Computed values

Within r²SCAN, CsNaV2O6 (space group P-1) is found to have a mass per unit volume of 3.37 g/cm^3 and an E$_{coh}$ of 5.32 eV atom⁻¹.